| Crystal | Space group | Theory | Result |
|---|---|---|---|
| LiScNbS4 | No. 10 | PBEsol | unit cell volume 128.8 Å³; number of formula units Z 1 |
| HgZn6Te7 | No. 160 | r2SCAN | unit cell volume (hexagonal axes, 42 atoms) 1239 Å³; volume per atom 29.49 Å³ |
| HfAlB4 | No. 191 | r2SCAN | unit cell volume (6 atoms) 55.20 Å³ |
| MgTaPd6 | P4/mmm | optB86b-vdW | unit cell volume (Z = 1) 121.6 Å³ |